Calculated properties

Bi<sub>2</sub>GeSe<sub>4</sub> in R-3m, no. 166; r²SCAN+rVV10; S<sub>vib</sub>(50 K): 61.6 J/(mol K); S<sub>vib</sub>(100 K): 145.6 J/(mol K); S<sub>vib</sub>(200 K): 254.1 J/(mol K); S<sub>vib</sub>(298 K): 321.3 J/(mol K); S<sub>vib</sub>(600 K): 442.4 J/(mol K); S<sub>vib</sub>(1000 K): 531.3 J/(mol K)
La<sub>2</sub>Fe<sub>9</sub>Al in Cmmm, no. 65; DFT (r2SCAN); energy above the ground-state hull: 135 meV/atom; cohesive energy (E<sub>coh</sub>): 4.40 eV/atom; DOS at the Fermi level: 0.87 per eV per atom; unenhanced Sommerfeld coefficient γ: 24.6 mJ/(mol K²); ρ: 7.01 g/cm3
tetragonal CePd₂GeSi in #107; DFT (r2SCAN); energy above the ground-state hull: 0.0 meV/atom; cohesive energy (E<sub>coh</sub>): 5.04 eV/atom; DOS at the Fermi level: 0.60 per eV per atom; unenhanced Sommerfeld coefficient γ: 7.05 mJ/(mol K²); ρ: 8.20 g/cm3
CuNiSn in P-62m, no. 189, at the lattice parameters of PdNiSn; PBEsol+DMFT; Sommerfeld coefficient: 5.256 mJ/(mol K²)
SmPdGe in Cmcm, on the lattice of SmAuGe; PBEsol+DMFT; Sommerfeld coefficient: 7.545 mJ/(mol K²)
TaNiAs in P63/mmc; PBEsol+DMFT; Sommerfeld coefficient: 3.192 mJ/(mol K²)
infinite-layer CaCuO<sub>2</sub>; PBEsol+DMFT; Sommerfeld coefficient: 3.620 mJ/(mol K²)
Tl<sub>2</sub>CuMn<sub>2</sub>Se<sub>6</sub> in C2/m, no. 12; DFT (r2SCAN); energy above the ground-state hull: 72 meV/atom; cohesive energy (E<sub>coh</sub>): 3.18 eV/atom; DOS at the Fermi level: 0.37 per eV per atom; unenhanced Sommerfeld coefficient γ: 9.7 mJ/(mol K²); ρ: 6.59 g/cm3; energy of formation including the spin-orbit interaction: -0.459 eV/atom
Ni<sub>2</sub>Te in Cmcm, no. 63, (010)-plane biaxial strain: +0.5%; PBEsol+DMFT; Sommerfeld coefficient: 10.935 mJ/(mol K²)
V<sub>4</sub>Fe<sub>5</sub>Ge in P4/mmm, no. 123; PBEsol+DMFT; Sommerfeld coefficient: 104.6 mJ/(mol K²)
CaAg<sub>2</sub>Bi<sub>2</sub> in P2<sub>1</sub>/m, no. 11; r²SCAN+rVV10; energy above the ground-state hull: 120 meV/atom; cohesive energy (E<sub>coh</sub>): 3.00 eV/atom; DOS at the Fermi level: 0.22 per eV per atom; unenhanced Sommerfeld coefficient γ: 2.60 mJ/(mol K²); ρ: 8.29 g/cm3; energy of formation including the spin-orbit interaction: -0.249 eV/atom
Th<sub>6</sub>BSe<sub>3</sub>S<sub>2</sub> in C2/m, no. 12; DFT (r2SCAN); energy above the ground-state hull: 4 meV/atom; cohesive energy (E<sub>coh</sub>): 6.26 eV/atom; DOS at the Fermi level: 0.68 per eV per atom; unenhanced Sommerfeld coefficient γ: 19.1 mJ/(mol K²); ρ: 9.50 g/cm3; energy of formation including the spin-orbit interaction: -1.643 eV/atom
Sc2RhAl3 in R-3m; DFT (r2SCAN); energy above the ground-state hull: 29 meV/atom; cohesive energy (E<sub>coh</sub>): 4.83 eV/atom; DOS at the Fermi level: 0.59 per eV per atom; unenhanced Sommerfeld coefficient γ: 8.40 mJ/(mol K²); ρ: 4.43 g/cm3
Co<sub>4</sub>ZnGa<sub>3</sub> in P4/mmm, no. 123; PBEsol+DMFT; Sommerfeld coefficient: 9.760 mJ/(mol K²)
Nb<sub>3</sub>Ru in P4/mmm, no. 123; DFT (r2SCAN); lowest optical-branch frequency at the BZ center (negative for an imaginary mode): 132.4 cm-1; direction-averaged CLTE at room temperature: 5.870 ppm/°C; mode-averaged Grüneisen parameter at room temperature: 1.606; C<sub>P</sub>(T = 300 K): 96.24 J/(mol K); S at 298.15 K: 124.80 J/(mol K)
Ta5AlB2 in I4/mcm; DFT (r2SCAN); energy above the ground-state hull: 42 meV/atom; cohesive energy (E<sub>coh</sub>): 7.50 eV/atom; DOS at the Fermi level: 0.40 per eV per atom; unenhanced Sommerfeld coefficient γ: 7.52 mJ/(mol K²); ρ: 13.75 g/cm3; energy of formation including the spin-orbit interaction: -0.542 eV/atom
TiMn<sub>12</sub> in P-4m2, no. 115; DFT (r2SCAN); energy above the ground-state hull: 99 meV/atom; cohesive energy (E<sub>coh</sub>): 3.27 eV/atom; DOS at the Fermi level: 0.44 per eV per atom; unenhanced Sommerfeld coefficient γ: 13.4 mJ/(mol K²); ρ: 6.05 g/cm3
NbNi<sub>2</sub> in Fd-3m, no. 227; PBEsol+DMFT; Sommerfeld coefficient: 17.091 mJ/(mol K²)
tetragonal TbRu₂P₂ in No. 139, (100)-oriented surface, 6.0 Å film; PBEsol+DMFT; Sommerfeld coefficient: 5.970 mJ/(mol K²)
NiSn<sub>2</sub> in Fm-3m, no. 225; PBEsol+DMFT; Sommerfeld coefficient: 3.210 mJ/(mol K²)
BaCuSO in Pmmm, no. 47, [001] axis strained by +1.5%, remaining dimensions unchanged; PBEsol+DMFT; Sommerfeld coefficient: 4.608 mJ/(mol K²)
(11-20)-oriented ScCo<sub>2</sub>ZnGe<sub>2</sub> surface in P-3m1, no. 164, 4.0 Å thick; PBEsol+DMFT; Sommerfeld coefficient: 18.084 mJ/(mol K²)
BaCu2AlSe4 in I222; r²SCAN+rVV10; energy above the ground-state hull: 92 meV/atom; cohesive energy (E<sub>coh</sub>): 4.09 eV/atom; DOS at the Fermi level: 0.48 per eV per atom; unenhanced Sommerfeld coefficient γ: 9.12 mJ/(mol K²); ρ: 5.19 g/cm3
Cs<sub>2</sub>MgV<sub>3</sub>F<sub>12</sub> in C2/m, no. 12; r²SCAN+U; energy above the ground-state hull: 3 meV/atom; DOS at the Fermi level: 0.27 per eV per atom; unenhanced Sommerfeld coefficient γ: 11.3 mJ/(mol K²); ρ: 3.93 g/cm3